Computed values

At the DFT (PBEsol) level, Li1 Pd1 Zr4 (space group P4/mmm, No. 123) shows a unit cell volume (6 atoms) of 119.3 Å³ and a volume per atom of 19.89 Å³.